Calculated properties

crystal; space group; theory; remark; net magnetic moment [μB/formula unit]
MnGa2Al6; P-62m, #189; DFT (r2SCAN); -; 2.67
FeSn2; I4/mcm, #140; MVS; other calculations of this phase find no net moment; 1.80
Zr3CoNi2Zn3; P-62m, #189; optB86b-vdW; -; 0.00
C7H7Cl2CuN7; P-1, #2; DFT-LDA; -; 1.00
NbV3O8; Cm, #8; DFT (PBEsol); other calculations of this phase find no net moment; 4.00
NpP; Pm-3m, #221; DFT (r2SCAN); another spin order may be lower; 3.94
ZnPt3O7; Pmn21, #31; DFT (r2SCAN); -; 0.00
CoF4; P21/c, #14; DFT (r2SCAN); the magnetic order is undecided; 0.00
LaO; P-3m1, #164; DFT (PBE); -; 0.00
CaNi2Nb2O7; I4/mmm, #139; DFT (r2SCAN); another spin order may be lower; 2.53
CrAu5; Cmmm; DFT (r2SCAN); other calculations of this phase find no net moment; 4.40
CoAg2Al; R-3m, #166; DFT (PBE); another spin order may be lower; 1.75
Hf5Tl2Te2; I4/mmm, #139; r²SCAN+rVV10; -; 0.00
MnTiO4; Cmmm, #65; LDA+U; not the ground state; 3.00
Fe2O3; P4122, #91; r²SCAN+U; -; 2.5
SrScSb; I4/mmm, #139; r²SCAN+rVV10; the magnetic order is undecided; 0.79